Simulation summary

crystal	space group	system	functional	remark	result
PtPd2In	P4/mmm	-	PBEsol	-	C13 170.7 GPa; C33 233.4 GPa; C44 88.70 GPa; polycrystalline Poisson's ratio ν (Hill average) 0.362; polycrystalline longitudinal sound velocity 4.413 km s⁻¹; isotropic aggregate VS 2.053 km s⁻¹
rhombohedral Ga7P4Sb3	R3m, #160	(11-20) biaxial strain, ε∥ = +1.5%, ε⊥ = 0	PBEsol	-	strain-induced change in total energy 4.848 meV/atom; average in-plane normal stress (+ tensile, − compressive) 2.288 GPa
cubic HfRhNiSn	F-43m, #216	-	r2SCAN	-	formation energy per atom -0.6 eV atom⁻¹
trigonal CaMgAu2Al2	P-3m1, #164	-	r2SCAN	-	calculated band gap Eg 0.0 eV
orthorhombic BaCu3O4	Cmmm, #65	+4.5% [001] uniaxial strain, lateral dimensions fixed	PBEsol	-	density of states within about 0.2 eV of the Fermi energy 0.332 states/eV per atom; degree of spin polarisation around EF 2.13 %; max. atomic spin moment ms 0.188 μB; uniaxial stress (tension positive) 2.721 GPa
tetragonal Hf2ZrNi4Bi2Sb2	I-42m, #121	-	r2SCAN	-	magnitude of the Zr quadrupole coupling constant 1.60 MHz; position of the highest-frequency peak in the zirconium NQR spectrum 0.479 MHz; Ni-site Vzz -2.73 ×10²¹ V/m²; asymmetry parameter of the electric field gradient at Ni 0.63; magnitude of the Ni quadrupole coupling constant 10.7 MHz; position of the highest-frequency peak in the nickel NQR spectrum 5.69 MHz
TiAl on top of diamond(111)	-	-	r²SCAN with HSE06 band edges	this method failed its lab check	Ec − EF at the interface 4.05 eV; EF − Ev at the interface 1.25 eV
monoclinic LiTaSiO5	C2/c, #15	-	r2SCAN	-	formation energy per atom -3.0 eV atom⁻¹
Ca4YMg5	P4/mmm	-	r2SCAN	-	bulk resistivity times mean free path along the axis where the product is largest 15.6 ×10⁻¹⁶ Ω m²; current spin polarization -6 %
Pd2NiSi	Cmcm	-	r2SCAN	-	optical reflectivity R at 450 nm 48 %; optical reflectivity R at 550 nm 54 %; optical reflectivity R at 633 nm 57 %; optical reflectivity R at 650 nm 57 %
trigonal boron monoselenide	P-3m1, #164	-	rev-vdW-DF2	-	lowest zone-centre optic mode frequency (negative when imaginary) 125.8 cm-1; mean phonon thermal conductivity κph at a temperature of 300 K 68.31 W/m·K; κL perpendicular to c at 300 K 101.2 W/m·K; isotropic average of the lattice thermal conductivity tensor at 300 K in the absence of isotopic disorder 133.7 W/m·K
orthorhombic La2AuAg3	Pmm2, #25	at 4 GPa	r²SCAN+SOC	-	density of states within about 0.2 eV of the Fermi energy 0.771 states/eV per atom